Computed values

## orthorhombic Nb4MnRu in Pmma, #51
MACE-MPA-0 (machine-learned potential) results
bulk modulus B: 216 GPa

## cubic Y4SiS3 in Pm-3m, #221
r2SCAN results
average volume per atom: 22.1 Å^3/atom

## InGaO3 in R3c, temperature: 300, carriers: electrons, doping: 19
r2SCAN results
n-type power factor anisotropy at room temperature (AMSET, best-axis peak over worst-axis value at the same doping): 1.1
zT_max (n-type, 300 K, assumed κ_lat): 0.10
CBM deformation potential E_def: 7.3 eV
ε_∞ used in AMSET: 4.3
static dielectric constant ε_s (AMSET input): 14.3
ħω_po: 71 meV

## triclinic C12H12N2Te2 in P-1, #2
r2SCAN+rVV10 results
n(Te 5s) per atom summed over filled states: 1.8
occupied Te 5s band centre relative to the VBM: -10.79 eV
n(Te 5p) per atom summed over filled states: 3.8
occupied Te 5p band centre relative to the VBM: -2.46 eV